| formula | functional | stacking-fault energy of the pure metal [mJ/m²] | volume added per dissolved atom [Å³] |
|---|---|---|---|
| iodine in copper | r²SCAN | 51.1 | 16.4 |